Q: What does DFT-HSE06 give for ReTe2 in P-1?
A: The calculated least direct gap is 1.10 eV, the calculated band gap with spin-orbit coupling is 0.80 eV and the calculated least direct gap with spin-orbit coupling is 1.01 eV.

Q: What does DFT-r2SCAN give for FeRh2Pt5 in Fmmm?
A: The elastic constant (C44) is 116 GPa, the elastic constant (C55) is 57.0 GPa and the elastic constant (C66) is 124 GPa.

Task: estimate the DFT-r2SCAN result for Tl2CaPbO6 in R3.
Answer: mean Bader basin volume (Tl) 16.8 Å³, mean Bader basin volume (Ca) 11.8 Å³, mean Bader basin volume (Pb) 14.3 Å³ and mean Bader basin volume (O) 14.1 Å³

Q: What does r2SCAN+rVV10 give for LaFeB in P4/nmm?
A: The width of hyperbolic range is 0.00 eV and the mean interband ε2 from 800 to 2500 nm is 41.

Q: What does Boltzmann equation in r2SCAN+rVV10 give for LaNdSe3 in Pnma?
A: The share of the lattice thermal conductivity that is tunnelling between modes at 300 K by the Boltzmann equation in r2SCAN is 8.52 %, the ratio of the best direction's lattice thermal conductivity to the worst's at 300 K by the Boltzmann equation in r2SCAN is 2.05, the lattice thermal conductivity in its worst direction at 300 K by the Boltzmann equation in r2SCAN is 1.49 W/(m K), the mean width of the phonons, as a share of their frequency, at 300 K by the Boltzmann equation in r2SCAN is 1.19 % and the mean lattice thermal conductivity in r2SCAN with dispersion forces at 300 K is 2.2 W/(m K).

Q: What does PBEsol+DMFT give for BaNi3O4 in Cmmm (remark: not the ground state)?
A: The largest lasting moment of a d shell in the paramagnet is 1.849 μB and the largest instantaneous moment of a d shell is 1.907 μB.

Q: What does r2SCAN shifted to the HSE06 gap give for Ba2Co3N2 in Cmce?
A: The refractive index at 589 nm (along a) is 2.44, the refractive index at 589 nm (along b) is 3.02 and the refractive index at 589 nm (along c) is 2.46.

Q: What does r2SCAN+rVV10 with HSE06 band edges give for Pd(110)/ML Sb2Te3 (remark: the sheet didn't stay whole; this method failed a lab check: a barrier's change between two contacts, against spectra)?
A: The electron barrier is 0.206 eV and the hole barrier is 0.528 eV.

Task: estimate the DFT-r2SCAN result for RbB3O5 in P212121.
Answer: bulk modulus 28 GPa

Q: What does DFT-r2SCAN give for LaPdZn6 in P4/mmm?
A: The width of hyperbolic range is 0.00 eV and the mean interband ε2 from 800 to 2500 nm is 56.

Task: estimate the DFT-r2SCAN result for chalcopyrite CdSiP2.
Answer: volume 21.2 Å³ per atom

Task: estimate the DFT-r2SCAN result for sodalite-type Li4Al3Si3O12Cl.
Answer: shear modulus 36.5 GPa, Young's modulus 90.6 GPa, Poisson ratio 0.24, density 2.33 g/cm³, hydrostatic bulk modulus 58.5 GPa and universal anisotropy index 0.42

Task: estimate the DFT (LDA) result for In2Te5 in I4/m.
Answer: formation energy -0.19 eV per atom
When In2Te5 (phase not stated) is measured, the formation enthalpy is -191.7 kJ/mol, or -0.2838 eV/atom.

Q: What does HISS+SOC give for Cd3ZnS2Te2 in R3m?
A: The calculated smallest direct gap is 0.967 eV.

Q: What does r2SCAN+rVV10 give for FrHgAs in P63/mmc?
A: The sunlight absorbed by an opaque piece is 68 %, the daylight through a 10 nm film is 47 %, the width of hyperbolic range is 0.00 eV and the mean interband ε2 from 800 to 2500 nm is 7.1.

Q: What does DFT-r2SCAN give for FeCoP2 in Pmc21 (remark: metallic, and in good metals electrons carry most of the heat)?
A: The bulk over shear modulus is 1.45, the longitudinal sound speed is 7.78 km/s, the transverse sound speed is 4.66 km/s, the mean sound speed is 5.15 km/s, the Debye temperature is 685 K and the minimum lattice thermal conductivity is 1.9 W/(m K).

Q: What does DFT-r2SCAN give for ZrCu2Zn in F-43m?
A: The states at the Fermi level per eV per atom of its element (Zr 4d) is 0.84, the states at the Fermi level per eV per atom of its element (Cu 3d) is 0.11 and the states at the Fermi level per eV per atom of its element (Zn 3d) is 0.015.

Task: estimate the DFT-r2SCAN result for CeTh3O8 in Pm-3m.
Answer: calculated least direct gap with spin-orbit coupling 2.01 eV

Task: estimate the DFT-HSE06 result for GdAgOTe in P4/nmm.
Answer: formation energy -1.95 eV per atom

Task: estimate the DFT-PBEsol result for Ca2IrCuN2 in Pmmm.
Answer: lowest optical phonon at the zone centre (negative if imaginary) 74.74 cm⁻¹

Q: What does DFT-r2SCAN give for ZrPdZn in P63/mmc?
A: The shear modulus is 47 GPa and the Young's modulus is 127 GPa.

Task: estimate the DFT-r2SCAN result for CrP in P-6m2.
Answer: nearest neighbours (Cr–P) 2.31 Å

Task: estimate the DFT-r2SCAN result for Ba3Zr2O6 in I4/mmm.
Answer: bulk modulus 99 GPa

Task: estimate the DFT-r2SCAN result for Sc6CuSn2 in P-62m.
Answer: wavelength (dip in reflectance) 400 nm and reflectance (dip in reflectance) 37 %